DFT results

formula, space group, functional, result
Ag2ZnSnSeTe3, "Cm, No. 8", PBEsol+D3(BJ), unit cell volume (16 atoms) 456.7 Å³; volume per atom 28.54 Å³
W2MoCo3, "Pmm2, No. 25", r2SCAN+rVV10, unit cell volume (6 atoms) 77.21 Å³; volume per atom 12.87 Å³
Lu3AlO6, "R-3, No. 148", DFT (LDA), "unit cell volume (hexagonal axes, Z = 6) 719.7 Å³"
Rb2CoI4, "Fd-3m, No. 227", r2SCAN+U, unit cell volume 2633 Å³; number of atoms in the cell 56; volume per atom 47.01 Å³
C18H8N4O2, "C2/m, No. 12", rVV10, unit cell volume 613.5 Å³; number of formula units Z 2; volume per atom 9.587 Å³
HfZrTi2N4, "I4/mmm, No. 139", PET-OMAD-S (machine-learned potential), unit cell volume (16 atoms) 168.7 Å³
Cs2BaZnCdS4, "Cm, No. 8", DFT-PBEsol, unit cell volume (18 atoms) 541.9 Å³
ZnCu2, "I4/mmm, No. 139", revPBE, unit cell volume (6 atoms) 78.39 Å³; volume per atom 13.07 Å³
W35C37, "P3m1, No. 156", DFT (r2SCAN), unit cell volume (72 atoms) 748.1 Å³
AlTe, "R-3m, No. 166", rev-vdW-DF2, unit cell volume (hexagonal axes) 380.0 Å³; number of atoms in the cell 12
Li2ScOsO6, "P2_1/c, No. 14", DFT (r2SCAN), unit cell volume (20 atoms) 205.4 Å³; volume per atom 10.27 Å³
TaRe2Si, "Fm-3m, No. 225", DFT (r2SCAN), unit cell volume 235.4 Å³; number of formula units Z 4
K2Ta3Re3Se6, "P-6, No. 174", r2SCAN+rVV10, unit cell volume (Z = 1) 320.9 Å³
Ti4N5, I4/m, DFT-PBEsol, unit cell volume (Z = 2) 179.4 Å³
NaBaBi, P-62m, r2SCAN+rVV10, unit cell volume 328.2 Å³; number of formula units Z 3
FeTeSe, "Pmn2_1, No. 31", PET-OMat-S (machine-learned potential), unit cell volume (6 atoms) 113.4 Å³; volume per atom 18.90 Å³